1. rhombohedral KBiTc2O6 in R3: r²SCAN+rVV10 enthalpy of formation -1.66 eV per atom
2. tetragonal Na3PSe4 in P-42_1c: PET-OMAD-S (machine-learned potential) bulk modulus 23 GPa
3. rocksalt MgSe in Fm-3m, -1.5% uniaxial strain along [110]: PBEsol on HSE06 bands + spin-orbit coupling μn (directional avg., T = 300 K) 150.8 cm²/Vs, electron mobility parallel to the applied stress at 300 K 145.0 cm²/Vs, average electron mobility perpendicular to the stress at 300 K 153.6 cm²/Vs, μh (300 K, directional average) 35.67 cm²/Vs, μp (∥ stress, 300 K) 61.40 cm²/Vs, average μh normal to the stress axis at 300 K 22.80 cm²/Vs
4. Sc3InAlN5 in Imm2: vdW-DF me* 0.36 m_0
5. cubic Cs2NaSbF6 in Fm-3m: r2SCAN meta-GGA net magnetic moment μ 0.00 μ_B/atom
6. wurtzite InSb in P63mc: PET-OMAD-S (machine-learned potential) lowest q = 0 optical phonon frequency ν_opt (minus sign if imaginary) 33.82 cm-1
7. K2ZnTiSe4 in C2: r²SCAN+rVV10 net magnetic moment μ 0.00 μ_B/atom
8. hexagonal CoS, double counting: fixed, kelvin: 600: PBEsol+DMFT at 600 K with a fixed double counting, paramagnetic DMFT bandgap Eg in the PM phase 0.0 eV, DFT+DMFT mass enhancement factor 1.9, coefficient of the T-linear electronic heat capacity per formula unit in DMFT 7.5 mJ/(mol K²), largest PM-state long-lived site magnetic moment along one axis calculated with DMFT 0.5 Bohr magnetons, maximum DMFT instantaneous local moment √⟨m_z²⟩ 1.49 Bohr magnetons